Simulation summary

We ran r2SCAN+SOC on electrons in AgZnInF6 (P-31c) and found that its S (900 K, doping 1e+18 cm⁻³) is -547 uV/K, its S (900 K, doping 1e+19 cm⁻³) is -350 uV/K and its S (900 K, doping 1e+20 cm⁻³) is -168 uV/K. We ran r2SCAN+SOC on free carriers (electrons) in Hf2N2Se (P63/mmc) (remark: The undoped crystal's own electrons and holes change the coefficient by 10 μV/K or more up to 10¹⁸ per cm³ at 900 K, and the second set's often at heavier doping and lower temperature too. Those values hang on the gap, and on giving electrons and holes the same relaxation time. r2SCAN usually makes a gap too narrow) and found that its S (900 K, doping 1e+18 cm⁻³) is -541 uV/K, its S (900 K, doping 1e+19 cm⁻³) is -397 uV/K, its S (900 K, doping 1e+20 cm⁻³) is -207 uV/K and its S (900 K, doping 1e+21 cm⁻³) is -68 uV/K. We ran HSE06+SOC on free carriers (electrons) in RbCd(CO3)F (P-6m2) and found that its S (900 K, doping 1e+18 cm⁻³) is -530 uV/K, its S (900 K, doping 1e+19 cm⁻³) is -333 uV/K and its S (900 K, doping 1e+20 cm⁻³) is -152 uV/K. When hole-type charge carriers in SrNb2O6 (Pbam) is calculated with HSE06+SOC, the S (900 K, doping 1e+18 cm⁻³) is 811 uV/K, the S (900 K, doping 1e+19 cm⁻³) is 612 uV/K, the S (900 K, doping 1e+20 cm⁻³) is 414 uV/K and the S (900 K, doping 1e+21 cm⁻³) is 220 uV/K. When hole-type charge carriers in Cu2GeS3 (Imm2) is calculated with HSE06+SOC, the S (900 K, doping 1e+18 cm⁻³) is -62 uV/K, the S (900 K, doping 1e+19 cm⁻³) is 363 uV/K, the S (900 K, doping 1e+20 cm⁻³) is 273 uV/K and the S (900 K, doping 1e+21 cm⁻³) is 110 uV/K. When hole-type charge carriers in Bi2ZnZrO6 (R3) is calculated with HSE06+SOC, the S (900 K, doping 1e+18 cm⁻³) is 854 uV/K, the S (900 K, doping 1e+19 cm⁻³) is 656 uV/K, the S (900 K, doping 1e+20 cm⁻³) is 458 uV/K and the S (900 K, doping 1e+21 cm⁻³) is 258 uV/K. When hole-type charge carriers in Ba2PdH4 (Pnma) is calculated with HSE06+SOC, the S (900 K, doping 1e+18 cm⁻³) is 773 uV/K, the S (900 K, doping 1e+19 cm⁻³) is 574 uV/K, the S (900 K, doping 1e+20 cm⁻³) is 376 uV/K and the S (900 K, doping 1e+21 cm⁻³) is 182 uV/K. We ran HSE06+SOC on electrons in ZnBeSi2N4 (I-4) and found that its S (900 K, doping 1e+18 cm⁻³) is -531 uV/K, its S (900 K, doping 1e+19 cm⁻³) is -334 uV/K and its S (900 K, doping 1e+20 cm⁻³) is -156 uV/K. We ran r2SCAN+U+SOC on hole-type charge carriers in CoInTeO6 (P312) and found that its S (900 K, doping 1e+18 cm⁻³) is 856 uV/K, its S (900 K, doping 1e+19 cm⁻³) is 658 uV/K, its S (900 K, doping 1e+20 cm⁻³) is 460 uV/K and its S (900 K, doping 1e+21 cm⁻³) is 263 uV/K. When hole-type charge carriers in GaS (P-6m2) is calculated with HSE06+SOC, the S (900 K, doping 1e+18 cm⁻³) is 617 uV/K, the S (900 K, doping 1e+19 cm⁻³) is 419 uV/K and the S (900 K, doping 1e+20 cm⁻³) is 223 uV/K. We ran r2SCAN+SOC on free carriers (electrons) in Ba3Ti2O7 (I4/mmm) and found that its S (900 K, doping 1e+18 cm⁻³) is -655 uV/K, its S (900 K, doping 1e+19 cm⁻³) is -457 uV/K, its S (900 K, doping 1e+20 cm⁻³) is -260 uV/K and its S (900 K, doping 1e+21 cm⁻³) is -81 uV/K. We ran HSE06+SOC on hole-type charge carriers in Mg4CdS5 (P3m1) and found that its S (900 K, doping 1e+18 cm⁻³) is 629 uV/K, its S (900 K, doping 1e+19 cm⁻³) is 431 uV/K, its S (900 K, doping 1e+20 cm⁻³) is 238 uV/K and its S (900 K, doping 1e+21 cm⁻³) is 79 uV/K. We ran r2SCAN+SOC on free carriers (electrons) in Au7P10I (P-31m) (remark: The undoped crystal's own electrons and holes change the coefficient by 10 μV/K or more up to 10¹⁸ per cm³ at 600 K and up to 10¹⁹ at 900 K, and the second set's often at heavier doping and lower temperature too. Those values hang on the gap, and on giving electrons and holes the same relaxation time. r2SCAN usually makes a gap too narrow. HSE06 gives these bands a gap of 0.83 eV) and found that its S (900 K, doping 1e+18 cm⁻³) is -198 uV/K, its S (900 K, doping 1e+19 cm⁻³) is -295 uV/K and its S (900 K, doping 1e+20 cm⁻³) is -174 uV/K.